orthorhombic ordered Hf<sub>0.5</sub>Ti<sub>0.5</sub>Si [Pmmn] | MACE-MPA-0 (machine-learned potential) | conventional cell volume: 129.4 Å³ | number of atoms in the cell: 8